DFT results

At the GGA-PBE level, GaTa4Te4Se4 (F-43m) shows a volumetric mass density of 8.05 g cm⁻³, an energy of cohesion of 4.84 eV atom⁻¹ and a N(E_F) of 0.87 per eV per atom.

According to GGA-PBE, Sr2PdPt (Fm-3m) has a V/N of 25.4 Å^3/atom.